Calculated properties

Within r²SCAN and r²SCAN+rVV10, hexagonal In$_{2}$S$_{4}$Zn (space group P$\bar{3}$m1) is found to have a maximum polar-mode LO frequency ω$_{LO}$ of 397 1/cm.

Within r²SCAN and r²SCAN+rVV10, trigonal Al$_{2}$Mg$_{2}$Se$_{5}$ (space group P$\bar{3}$m1) is found to have a maximum polar-mode LO frequency ω$_{LO}$ of 480 1/cm.

Within DFT (r2SCAN), monoclinic GeO$_{28}$S$_{8}$Sr$_{2}$ (space group P2$_{1}$/c) is found to have a maximum polar-mode LO frequency ω$_{LO}$ of 1439 1/cm.

Within r²SCAN and PBEsol+U, trigonal MnSe$_{2}$Zn (space group P3m1) is found to have a maximum polar-mode LO frequency ω$_{LO}$ of 251 1/cm.

rhombohedral InNbO$_{3}$ (space group R$\bar{3}$) was studied in DFT (r2SCAN), where its maximum polar-mode LO frequency ω$_{LO}$ equals 770 1/cm.

double perovskite InO$_{6}$Sr$_{2}$Ta was studied in DFT (r2SCAN), where its maximum polar-mode LO frequency ω$_{LO}$ equals 726 1/cm.

monoclinic F$_{5}$GaIn$_{2}$ (space group C2/c) was studied in r²SCAN and r²SCAN+rVV10, where its maximum polar-mode LO frequency ω$_{LO}$ equals 594 1/cm.

Within DFT (r2SCAN), monoclinic La$_{2}$O$_{11}$Te$_{4}$ (space group C2/c) is found to have a maximum polar-mode LO frequency ω$_{LO}$ of 813 1/cm.